Computed values

## cubic Co1 Hf1 Rh1 Sc1 (space group F-43m), (110) slab, 8.9 Å thick layer
PBEsol+DMFT results
electronic heat capacity coefficient: 8.256 mJ/(mol K²)

## tetragonal Mg1 Ti2 (space group I4/mmm)
PBEsol+DMFT results
electronic heat capacity coefficient: 5.709 mJ/(mol K²)

## cubic N1 Ti1 (space group F-43m)
PBEsol+DMFT results
electronic heat capacity coefficient: 2.318 mJ/(mol K²)
lab value: N1 Ti1 (B1, Fm-3m): Sommerfeld coefficient 3.3 mJ/(mol K²) (low-temperature specific heat)

## cubic Fe1 Ga1 Mn6 N2 (space group Fm-3m)
PBEsol+DMFT results
electronic heat capacity coefficient: 69.40 mJ/(mol K²)

## hexagonal Ga1 N2 Ni1 Zr4 (space group P-6m2), (0001) biaxial strain, ε = -0.75%
PBEsol+DMFT results
electronic heat capacity coefficient: 17.744 mJ/(mol K²)

## cubic Rh1 Te1 Zn1 (space group F-43m), (110) biaxial strain, ε = +2.4%
PBEsol+DMFT results
electronic heat capacity coefficient: 3.423 mJ/(mol K²)

## tetragonal Hf2 Pt1 V1 (space group P4/mmm)
PBEsol+DMFT results
electronic heat capacity coefficient: 17.612 mJ/(mol K²)

## Ir3RuO8 (space group Immm)
PBEsol+DMFT results
electronic heat capacity coefficient: 17.77 mJ/(mol K²)

## trigonal Co1 Pt1 (space group P-3m1), (0001) plane strained biaxially by +1%, remaining dimensions unchanged
PBEsol+DMFT results
electronic heat capacity coefficient: 50.12 mJ/(mol K²)

## HfTaMn2 (space group P4/mmm)
PBEsol+DMFT results
electronic heat capacity coefficient: 11.560 mJ/(mol K²)

## tetragonal Fe1 Ge2 (space group I4/mcm), +3% [110]/[001] shear strain
PBEsol+DMFT results
electronic heat capacity coefficient: 25.824 mJ/(mol K²)

## Nb5Pt (space group Cmmm)
PBEsol+DMFT results
electronic heat capacity coefficient: 10.884 mJ/(mol K²)

## cubic Co2 Ga1 Ir1 (space group F-43m)
PBEsol+DMFT results
electronic heat capacity coefficient: 74.00 mJ/(mol K²)

## orthorhombic Co5 Mn1 Ta4 V2 (space group Amm2)
PBEsol+DMFT results
electronic heat capacity coefficient: 57.68 mJ/(mol K²)

## rhombohedral Al4 Co1 Ge2 La1 (space group R-3m)
PBEsol+DMFT results
electronic heat capacity coefficient: 8.152 mJ/(mol K²)

## tetragonal Ga2 Ni4 Sr1 (space group I4/mcm), (101) slab, 7.9 Å thick layer
PBEsol+DMFT results
electronic heat capacity coefficient: 15.694 mJ/(mol K²)

## hexagonal Fe1 Ge2 Mg6 (space group P-62m), (11-20) biaxial strain, ε = -4.5%
PBEsol+DMFT results
electronic heat capacity coefficient: 97.65 mJ/(mol K²)

## PtNi3Se6 (space group R3)
PBEsol+DMFT results
electronic heat capacity coefficient: 11.85 mJ/(mol K²)

## orthorhombic Ca2 Cu1 O3 (space group Immm), (100) biaxial strain, ε = -2%
PBEsol+DMFT results
remark: doubtful: the run may have ended in a false, metastable or unconverged electronic or spin state
electronic heat capacity coefficient: 4.260 mJ/(mol K²)

## cubic Al1 Co1 Ir1 Mg1 (space group F-43m), (110) slab, 8.4 Å thick layer
PBEsol+DMFT results
electronic heat capacity coefficient: 29.176 mJ/(mol K²)

## cubic Al1 Pt1 Ru1 Zn1 (space group F-43m), (110) slab, 4.2 Å thick layer
PBEsol+DMFT results
electronic heat capacity coefficient: 12.984 mJ/(mol K²)

## Co4Ni (space group I4/m)
PBEsol+DMFT results
electronic heat capacity coefficient: 77.70 mJ/(mol K²)

## tetragonal Ba2 F2 Ir1 Rh1 Ta2 (space group P-4m2)
PBEsol+DMFT results
electronic heat capacity coefficient: 17.144 mJ/(mol K²)

## rhombohedral C3 Mo2 N1 Zr2 (space group R-3m)
PBEsol+DMFT results
electronic heat capacity coefficient: 7.488 mJ/(mol K²)

## Hf3TiN4 (space group Cmmm)
PBEsol+DMFT results
electronic heat capacity coefficient: 7.360 mJ/(mol K²)

## Sc3Co2Pd (space group P4/mmm), (110) surface, 8.9 Å film
PBEsol+DMFT results
electronic heat capacity coefficient: 15.804 mJ/(mol K²)

## monoclinic Cd1 Cl4 Nb1 (space group C2/m)
PBEsol+DMFT results
electronic heat capacity coefficient: 4.842 mJ/(mol K²)

## tetragonal Co4 Fe4 Mn1 Ni1 (space group P4mm)
PBEsol+DMFT results
electronic heat capacity coefficient: 142.4 mJ/(mol K²)

## hexagonal Al2 Bi1 Ni3 (space group P-6m2)
PBEsol+DMFT results
electronic heat capacity coefficient: 5.700 mJ/(mol K²)

## hexagonal N1 Sn1 Ti2 (space group P6<sub>3</sub>/mmc)
PBEsol+DMFT results
electronic heat capacity coefficient: 9.424 mJ/(mol K²)

## B2 RuAl
PBEsol+DMFT results
electronic heat capacity coefficient: 4.574 mJ/(mol K²)

## IrNi3 (space group P4/mmm), (110) surface, 5.5 Å film
PBEsol+DMFT results
electronic heat capacity coefficient: 41.96 mJ/(mol K²)